r2SCAN+rVV10 predicts that Mg<sub>2</sub>GeI<sub>6</sub> in P-31m (T = 300 K) has a lattice thermal conductivity (a) of 2.1 W/(m K), a lattice thermal conductivity (b) of 2.1 W/(m K) and a lattice thermal conductivity (c) of 0.59 W/(m K).
r2SCAN gives La2NiPt4Ga3 in P-4m2 a mean Bader basin volume (La) of 20.7 Å³, a mean Bader basin volume (Ni) of 13.6 Å³, a mean Bader basin volume (Pt) of 23.2 Å³ and a mean Bader basin volume (Ga) of 13.8 Å³.
r2SCAN gives Hf2TiNiRh2Al3 in Amm2 a resistivity times mean free path along worst axis of 84.8 ×10⁻¹⁶ Ω m².
r2SCAN+U gives Tl₂CdVF₆ in Fm3̄m, cubic a site moments (V) of 2.27 μB.
r2SCAN+SOC predicts that Ir<sub>2</sub>NiCr in Pmmm has a magnetic anisotropy constant of 4.88 MJ/m³, a magnetic anisotropy energy of 0.79 meV per magnetic atom and a spin magnetisation of 0.19 T.
r2SCAN gives InZn<sub>3</sub>Sr<sub>3</sub> in Cmcm a plasma frequency of 2.71 eV, a rms Fermi velocity of 4.27 ×10⁵ m/s, a resistivity times mean free path of 30.7 ×10⁻¹⁶ Ω m², a lowest plasma frequency of 1.82 eV, a highest plasma frequency of 3.22 eV and a resistivity times mean free path along best axis of 21.8 ×10⁻¹⁶ Ω m².
r2SCAN gives NiPd9Cu2 in P4/mmm an electrons per atom (filled shells, Ni 3d) of 8.7, an electrons per atom (filled shells, Pd 4d) of 9.3 and an electrons per atom (filled shells, Cu 3d) of 9.8.
BEEF-vdW predicts that GaTi<sub>5</sub>Sb<sub>2</sub> in I4/mcm has a density of states within about 0.4 eV of the Fermi level of 0.935 states/eV per atom.
r2SCAN predicts that CoFe<sub>5</sub> in P-3m1 has a resistivity times mean free path along worst axis of 9.36 ×10⁻¹⁶ Ω m² and a spin polarisation of current of 58 %.
HSE06 gives substitutional Si on the Ge site complexed with substitutional Y on the Ge site in quartz-type GeO<sub>2</sub> (remark: Si_Ge–Y_Ge can rearrange into a lower defect; Y_Ge can rearrange into a lower defect) a binding energy (positive if they attract) (Si_Ge(0) + Y_Ge(0) → Si_Ge–Y_Ge(0)) of 0.11 eV and a binding energy (positive if they attract) (Si_Ge(0) + Y_Ge(-1) → Si_Ge–Y_Ge(-1)) of 0.06 eV.
HSE06 predicts that RbTl2TaF8 in P2/m has a computed least direct gap of 4.27 eV, a computed band gap with spin-orbit coupling of 4.14 eV and a computed least direct gap with spin-orbit coupling of 4.19 eV.
r2SCAN predicts that chalcopyrite AgAlSe2 in I-42d has an isochoric specific heat at 298 K of 0.315 J/(g K).